Simulation summary

r2SCAN run on Al2Mn3Th in Cmmm, orthorhombic finished: volume of the conventional unit cell (12 atoms) = 216.5 Å³
MACE-MPA-0 (machine-learned potential) run on ZnLi in P4_2/mmc, tetragonal finished: unit cell volume (8 atoms) = 118.0 Å³
PBEsol run on monoclinic BiBaO3 in C2/m, monoclinic finished: cell volume V (20 atoms) = 327.3 Å³, volume per atom = 16.37 Å³
r2SCAN run on YNa5Sb4Te10 in I4_1/a, tetragonal finished: cell volume V = 5056 Å³, number of formula units Z = 8
PBEsol run on ZnAu2O4 in I4_1/amd, tetragonal finished: unit cell volume = 395.5 Å³, number of atoms in the cell = 28
r2SCAN run on SiTe2 in I-42d finished: unit cell volume = 415.4 Å³, number of atoms in the cell = 12
r2SCAN run on PuPmK2O6 in Fm-3m, cubic finished: volume of the conventional unit cell = 644.4 Å³, number of formula units Z = 4, volume per atom = 16.11 Å³
r2SCAN+rVV10 run on PbGeTe2 in R3m, rhombohedral finished: volume of the conventional unit cell (hexagonal axes) = 367.7 Å³, number of atoms in the cell = 12
r2SCAN run on SiSO in I2_12_12_1, orthorhombic finished: unit cell volume (Z = 4) = 221.5 Å³
vdW-DF2 run on CuAgCrO4 in I-4 finished: cell volume = 229.0 Å³, number of atoms in the cell = 14
r2SCAN run on MgTe in R3m, rhombohedral finished: volume of the unit cell (hexagonal axes, Z = 9) = 607.1 Å³, volume per atom = 33.73 Å³
PBEsol run on ordered ZrHf2Se0.5S0.5 in Amm2, orthorhombic finished: cell volume (16 atoms) = 304.7 Å³, volume per atom = 19.04 Å³